Compound & Space group & Case & Functional & Remark & Result \\
\hline
ordered In$_{0.75}$Ga$_{0.25}$P & P$\bar{4}$3m & substitutional vanadium on the Ga site, at the chemical potential limit most favorable to the defect & r2SCAN with HSE06 band edges & - & formation energy at the VBM for charge state +2 1.46 eV; formation energy at the VBM for charge state +1 1.28 eV; formation energy at the VBM for charge state 0 1.35 eV; formation energy at the VBM for charge state -1 2.92 eV; formation energy at the VBM for charge state -2 5.30 eV \\
magnesite (MgCO3) & R-3c & Mg vacancy, in the growth that favours it most & r2SCAN with HSE06 band edges & further charges may be stable & formation energy at the VBM for charge state -1 5.39 eV; formation energy at the VBM for charge state -2 8.14 eV \\
Zn$_{2}$BeO$_{3}$ & Imm2 & Be self-interstitial, at the chemical potential limit most favorable to the defect & r2SCAN with HSE06 band edges & further charges may be stable & formation energy at the VBM for charge state +2 -2.66 eV; formation energy at the VBM for charge state 0 4.21 eV \\
SiAs$_{4}$Se$_{8}$ & F$\bar{4}$3m & substitutional Nd on the As site, at the chemical potential limit most favorable to the defect & r2SCAN+rVV10 with HSE06 band edges & - & formation energy at the VBM for charge state 0 0.71 eV \\
Ba$_{7}$Zr(BO$_{3}$)$_{6}$ & R$\bar{3}$ & missing O atom, Wyckoff position 18f (0.04, 0.87, 0.17), at the chemical potential limit most favorable to the defect & r2SCAN with HSE06 band edges & - & formation energy at the VBM for charge state +2 -4.49 eV; formation energy at the VBM for charge state +1 -1.65 eV; formation energy at the VBM for charge state 0 1.79 eV; formation energy at the VBM for charge state -1 7.01 eV; formation energy at the VBM for charge state -2 12.60 eV \\
Sr(OH)$_{2}$ & Pnma & missing Sr atom, at the chemical potential limit most favorable to the defect & r2SCAN with HSE06 band edges & further charges may be stable & formation energy at the VBM for charge state +4 0.52 eV; formation energy at the VBM for charge state +3 0.11 eV; formation energy at the VBM for charge state +2 0.45 eV; formation energy at the VBM for charge state +1 1.35 eV; formation energy at the VBM for charge state 0 3.32 eV; formation energy at the VBM for charge state -1 5.14 eV \\
CaAcAgTe$_{3}$ & P2$_{1}$/m & missing Te atom, site 2e, (x, y, z) = (0.75, 0.25, 0.99), μ limit with the lowest defect E$_{form}$ & r2SCAN+rVV10 with HSE06 band edges & further charges may be stable & formation energy at the VBM for charge state +2 1.19 eV; formation energy at the VBM for charge state +1 1.68 eV; formation energy at the VBM for charge state 0 2.30 eV \\
beta-Ge$_{3}$N$_{4}$ & P6$_{3}$/m & substitutional Cr on the Ge site, in equilibrium with the host's decomposition products & r2SCAN with HSE06 band edges & - & formation energy at the VBM for charge state +2 -0.21 eV; formation energy at the VBM for charge state +1 0.02 eV; formation energy at the VBM for charge state 0 1.28 eV; formation energy at the VBM for charge state -1 4.35 eV; formation energy at the VBM for charge state -2 8.59 eV \\
matlockite-type BiOCl & - & substitutional S on the Cl site, at the chemical potential limit most favorable to the defect & r2SCAN+rVV10 with HSE06 band edges & further charges may be stable & formation energy at the VBM for charge state 0 1.46 eV; formation energy at the VBM for charge state -1 2.76 eV \\
InGa3O6 & P-1 & interstitial Ga, in the growth that favours it most & r2SCAN with HSE06 band edges & further charges may be stable & formation energy at the VBM for charge state +3 -5.90 eV; formation energy at the VBM for charge state +2 -2.27 eV; formation energy at the VBM for charge state +1 1.40 eV; formation energy at the VBM for charge state 0 5.13 eV \\
YPtSb & F-43m & Te on Sb's site, in the growth that favours it most & r2SCAN with HSE06 band edges & further charges may be stable & formation energy at the VBM for charge state +1 0.31 eV; formation energy at the VBM for charge state 0 1.10 eV \\
ZnInGaO$_{4}$ & R3m & substitutional Ta on the In site, at the chemical potential limit most favorable to the defect & r2SCAN with HSE06 band edges & further charges may be stable & formation energy at the VBM for charge state +2 -4.41 eV; formation energy at the VBM for charge state +1 -1.51 eV; formation energy at the VBM for charge state 0 1.47 eV \\
CuNbO$_{3}$ & P2$_{1}$/c & Cu self-interstitial, at the chemical potential limit most favorable to the defect & r2SCAN with HSE06 band edges & - & formation energy at the VBM for charge state +1 1.17 eV; formation energy at the VBM for charge state 0 2.98 eV \\
ZnSnSb$_{2}$ & I$\bar{4}$2d & missing Sn atom, at the chemical potential limit most favorable to the defect & r2SCAN+rVV10 with HSE06 band edges & further charges may be stable & formation energy at the VBM for charge state 0 1.35 eV; formation energy at the VBM for charge state -1 2.28 eV; formation energy at the VBM for charge state -2 2.76 eV; formation energy at the VBM for charge state -3 3.37 eV; formation energy at the VBM for charge state -4 4.21 eV \\
orthorhombic Sb$_{2}$Se$_{3}$ & Pnma & substitutional Ge on the Sb site, growth environment most conducive to this defect, lattice site 4c (0.36, 0.25, 0.96) & r2SCAN+rVV10 with HSE06 band edges & - & formation energy at the VBM for charge state +1 0.21 eV; formation energy at the VBM for charge state 0 0.73 eV; formation energy at the VBM for charge state -1 1.02 eV \\
AgCuCdSiS$_{4}$ & I$\bar{4}$ & substitutional N on the S site, at the chemical potential limit most favorable to the defect & r2SCAN with HSE06 band edges & further charges may be stable & formation energy at the VBM for charge state 0 2.77 eV; formation energy at the VBM for charge state -1 3.53 eV \\
InSiTe$_{3}$ & P$\bar{3}$1m & missing Si atom, at the chemical potential limit most favorable to the defect & r2SCAN+rVV10 with HSE06 band edges & further charges may be stable & formation energy at the VBM for charge state +2 0.20 eV; formation energy at the VBM for charge state +1 0.90 eV; formation energy at the VBM for charge state 0 1.54 eV; formation energy at the VBM for charge state -1 2.42 eV; formation energy at the VBM for charge state -2 2.91 eV \\
CaCo$_{2}$O$_{4}$ & Pnma & substitutional F on the O site, growth environment most conducive to this defect, lattice site 4c (0.3, 0.25, 0.85) & r2SCAN with HSE06 band edges & further charges may be stable & formation energy at the VBM for charge state +1 0.04 eV; formation energy at the VBM for charge state 0 1.96 eV \\
Be$_{2}$SnGeP$_{4}$ & I$\bar{4}$ & Be on the Ge site, at the chemical potential limit most favorable to the defect & r2SCAN with HSE06 band edges & further charges may be stable & formation energy at the VBM for charge state -1 2.16 eV; formation energy at the VBM for charge state -2 2.34 eV \\
stannite-type Cu$_{2}$ZnSiTe$_{4}$ & - & substitutional N on the Te site, at the chemical potential limit most favorable to the defect & r2SCAN+rVV10 with HSE06 band edges & - & formation energy at the VBM for charge state 0 3.56 eV; formation energy at the VBM for charge state -1 3.60 eV \\
CdAlSbTe & R3m & Te on the Sb site, at the chemical potential limit most favorable to the defect & r2SCAN+rVV10 with HSE06 band edges & - & formation energy at the VBM for charge state +1 -0.46 eV; formation energy at the VBM for charge state 0 1.31 eV; formation energy at the VBM for charge state -1 3.19 eV \\
beta-AgBiSe$_{2}$ & - & substitutional Pb on the Bi site, at the chemical potential limit most favorable to the defect & r2SCAN with HSE06 band edges & - & formation energy at the VBM for charge state 0 0.34 eV; formation energy at the VBM for charge state -1 0.34 eV \\
Rb$_{3}$Ac$_{2}$BiS$_{6}$ & C2/m & substitutional Ni on the Bi site, at the chemical potential limit most favorable to the defect & r2SCAN+rVV10 with HSE06 band edges & - & formation energy at the VBM for charge state +3 0.76 eV; formation energy at the VBM for charge state +2 1.02 eV; formation energy at the VBM for charge state 0 2.78 eV; formation energy at the VBM for charge state -1 3.61 eV; formation energy at the VBM for charge state -2 5.86 eV; formation energy at the VBM for charge state -3 9.34 eV \\
TiO2(B) & C2/m & Al on Ti's site, site 4i at 0.19 0 0.78, in the growth that favours it most & r2SCAN with HSE06 band edges & further charges may be stable & formation energy at the VBM for charge state -1 2.78 eV \\
Mg$_{2}$ZnTe$_{3}$ & Cc & missing Mg atom, at (0, 0.08, 0) on Wyckoff site 4a, growth optimized to form this defect & r2SCAN+rVV10 with HSE06 band edges & - & formation energy at the VBM for charge state +2 1.57 eV; formation energy at the VBM for charge state -1 2.62 eV; formation energy at the VBM for charge state -2 3.97 eV \\
BaCaMgAsP & Cmc2$_{1}$ & substitutional C on the As site, at the chemical potential limit most favorable to the defect & r2SCAN+rVV10 with HSE06 band edges & - & formation energy at the VBM for charge state +1 2.32 eV; formation energy at the VBM for charge state 0 2.41 eV; formation energy at the VBM for charge state -1 3.23 eV \\
CuSi2P3 & Cc & Si vacancy, site 4a at 0.01 0.25 0.5, in the growth that favours it most & r2SCAN with HSE06 band edges & - & formation energy at the VBM for charge state 0 2.29 eV; formation energy at the VBM for charge state -1 3.32 eV; formation energy at the VBM for charge state -3 5.14 eV \\
Sr$_{2}$LaGaO$_{5}$ & Fmmm & substitutional Mg on the Ga site, at the chemical potential limit most favorable to the defect & r2SCAN with HSE06 band edges & - & formation energy at the VBM for charge state -1 2.30 eV \\
Lu2Sn2O7 & Fd-3m & interstitial H, in the growth that favours it most & r2SCAN with HSE06 band edges & - & formation energy at the VBM for charge state +1 -1.43 eV; formation energy at the VBM for charge state -1 5.32 eV \\
α-LaB$_{3}$O$_{6}$ & - & substitutional Mg on the La site, at the chemical potential limit most favorable to the defect & r2SCAN with HSE06 band edges & further charges may be stable & formation energy at the VBM for charge state +1 3.98 eV; formation energy at the VBM for charge state 0 3.05 eV; formation energy at the VBM for charge state -1 4.74 eV \\
MgTi$_{2}$O$_{2}$(PO$_{4}$)$_{2}$ & P2$_{1}$/c & Ti on the Mg site, at the chemical potential limit most favorable to the defect & r2SCAN with HSE06 band edges & further charges may be stable & formation energy at the VBM for charge state +2 -6.50 eV; formation energy at the VBM for charge state +1 -3.42 eV \\
AlN & - & substitutional Mo on the Al site, at the chemical potential limit most favorable to the defect & r2SCAN with HSE06 band edges & - & formation energy at the VBM for charge state +3 -3.37 eV; formation energy at the VBM for charge state +2 -2.12 eV; formation energy at the VBM for charge state +1 -0.30 eV; formation energy at the VBM for charge state 0 3.68 eV; formation energy at the VBM for charge state -1 8.12 eV; formation energy at the VBM for charge state -2 13.95 eV \\